Calculated properties

62.8SiO2-13.4B2O3-20.9CaO-2.9Al2O3 glass (mol%) by r2SCAN+rVV10 (remark: a learned potential made the glass) -> volumetric mass density 2.39 g/cm³
L12 Pt3Hf (space group Pm-3m) by r2SCAN meta-GGA -> crystal density 19.72 g/cm³, decomposition energy ΔEd (compound minus competing phases) -143 meV per atom, atomization energy per atom 7.00 eV per atom, total DOS at the Fermi energy 0.05 per eV per atom